{"compound": "ordered Ge₀.₅Si₀.₅O₂", "space_group": "#65", "system": "+1.6% uniaxial strain along [100], other dimensions held", "method": "DFT (PBEsol)", "εs": 13}